Computed values

| Formula | Space group | Theory | Log moment slope with log volume | Hydrostatic bulk modulus [GPa] |
|---|---|---|---|---|
| FeSrGe₃ | I4mm | r2SCAN meta-GGA | 1.41 | 69.2 |
| Mn₂CrTi | P4/mmm | r2SCAN meta-GGA | 1.12 | 79.0 |
| Al₂Co₄TiSc | P4/mmm | r2SCAN meta-GGA | 3.00 | 145 |
| Co2Ir3 | R-3m | r2SCAN meta-GGA | 1.16 | 297 |
| Rh₃CoSc₄ | P4/mmm | r2SCAN meta-GGA | 2.77 | 134 |
| CoFeCa₂B₂ | P-4m2 | r2SCAN+rVV10 | 1.88 | 49.2 |
| PdAgO₃ | Cmmm | r2SCAN meta-GGA | 2.26 | 176 |
| AlPd₆Ti₅ | Immm | r2SCAN meta-GGA | -0.02 | 162 |
| PtFeV₂ | P4/mmm | r2SCAN meta-GGA | 4.40 | 215 |
| beta-V₄As₃ | - | r2SCAN meta-GGA | 2.10 | 103 |
| Ir₅Co₄ | I4/mmm | r2SCAN meta-GGA | 1.27 | 260 |
| GaRu₄Nb₃ | R-3m | r2SCAN meta-GGA | 14.1 | 245 |